{"formula": "orthorhombic CaPb3Se4", "sg": "Cmmm, #65", "case": "(110) surface", "xc": "r2SCAN+rVV10", "surface energy [J/m2]": 0.5}
{"formula": "cubic ZrOS", "sg": "P213, #198", "case": "(221) surface", "xc": "DFT-r2SCAN", "surface energy [J/m2]": 0.9}